Simulation summary

DFT-r2SCAN gives ZrNb2Ru5B2 (space group Cmmm, #65) a real relative permittivity (n² − k²) at 633 nm of 23 and an imaginary part of the dielectric function at 633 nm of 34.
DFT-r2SCAN gives a (100)-oriented Hf3Sn2S8 surface (space group C2/m, #12) (Sn-terminated, with 4 S beneath, from the bulk band edges) a surface IP of 4.67 eV.
r²SCAN+rVV10 with HSE06 band edges predicts that Pm-3m RuAl(110) on Ia-3 La2O3(110) (remark: this method failed a lab check: a barrier's change between two metals on one substrate) has an n-SBH of 2.09 eV and a p-SBH of 2.82 eV.
PBEsol+SOC predicts that B20 PtAl (space group P2_13, #198) (-1.6% uniaxial strain along [001]) has a N(E) within ~0.2 eV of E_F of 0.196 states/eV per atom, a ΔE vs. the undeformed cell of 2.703 meV atom⁻¹ and an axial stress under uniaxial loading (tensile positive) of -3.793 GPa.